Calculated properties

## rhodium oxyhydroxide (R3m)
optB86b-vdW results
unit cell volume (hexagonal axes, Z = 3): 111.7 Å³

## NbRu₃Si₂ (P4/mmm)
TPSS results
unit cell volume (6 atoms): 81.01 Å³

## CoNi₂ (C2/c)
DFT (r2SCAN) results
unit cell volume (Z = 4): 126.9 Å³

## Ca₆GeO₂Si (Imm2)
vdW-DF3-opt1 results
unit cell volume: 405.5 Å³
number of formula units Z: 2